First-principles data

an a-Ca0.8Hf0.2O1.2/GaN gate stack was studied in dielectric-dependent PBE0 (remark: a learned potential made the glass), where its calculated gate dielectric bandgap equals 5.22 eV.
an a-Mg0.6Y0.4O1.2/4H-SiC gate stack was studied in dielectric-dependent PBE0 (remark: a learned potential made the glass), where its calculated gate dielectric bandgap equals 5.739 eV.